Crystal & Space group & Theory & Result \\
\hline
Ni$_{6}$Zn$_{5}$Sb$_{2}$ & R$\bar{3}$m & r²SCAN & cell volume (hexagonal axes, 39 atoms) 580.7 Å³; volume per atom 14.89 Å³ \\
MnPt2Al4 & R-3m & PBEsol & unit cell volume (hexagonal axes, 21 atoms) 312.9 Å³; volume per atom 14.90 Å³ \\
BiClF$_{2}$ & P$\bar{3}$m1 & r2SCAN+rVV10 & unit cell volume 79.16 Å³; number of atoms in the cell 4 \\
Sr$_{3}$Sc$_{2}$O$_{6}$ & I4/mmm & HSE06 & cell volume V (22 atoms) 331.8 Å³ \\
BaIn2Te2Se2 & C2 & r2SCAN+SOC & volume of the unit cell 494.0 Å³; number of formula units Z 2 \\
Y$_{3}$PdMg$_{2}$ & P4/mmm & PBEsol & unit cell volume (Z = 1) 146.0 Å³ \\
delta-TiCu & - & r²SCAN & cell volume (Z = 1) 28.16 Å³; volume per atom 14.08 Å³ \\
CsRb3C4O4 & Amm2 & r²SCAN & volume of the conventional unit cell 465.3 Å³; number of atoms in the cell 24 \\
Li$_{2}$PtGa & F$\bar{4}$3m & PBEsol & cell volume V (16 atoms) 217.7 Å³ \\
VNb2CN2 & P3m1 & PET-OMAD-S (machine-learned potential) & unit cell volume (6 atoms) 60.18 Å³ \\
Ac$_{2}$O$_{3}$ & P$\bar{3}$m1 & OFR2 & volume of the unit cell (Z = 1) 89.34 Å³; volume per atom 17.87 Å³ \\
Cd$_{2}$HgZnS$_{4}$ & Cm & PET-OMat-S (machine-learned potential) & unit-cell volume 395.7 Å³; number of formula units Z 2 \\